First-principles data

According to r²SCAN+U, Mo2O5 [C2/c] has a unit cell volume (56 atoms) of 847.3 Å³.